Computed values

cesium thallium oxide CsTlO$_{2}$ in #166 | DFT-r2SCAN | max. phonon frequency 418 1/cm | mean vibrational frequency 196 1/cm | Debye temperature from the mean phonon frequency 375 K | largest phonon band gap 13 1/cm | zero-point energy correction 36.4 meV atom⁻¹ | constant-volume specific heat (Cv, 298 K) 0.245 J/(g K)